Computed values

We ran DFT-PBEsol on CaCu₄P₂ (R3̄m) (+0.5% isotropic strain within the (0001) plane) and found that its softest optical mode frequency at q = 0 (negative if unstable) is 89.35 1/cm.